Simulation summary

We ran PBEsol on the monoclinic ScInZnSe3 (010) surface (P21/m, monoclinic) (t_film = 5.8 Å) and found that its surface electron affinity χ is 3.72 eV.

When orthorhombic LiAgNiF4 (Imma, orthorhombic) is calculated with HSE06, the calculated E_gap is 4.07 eV.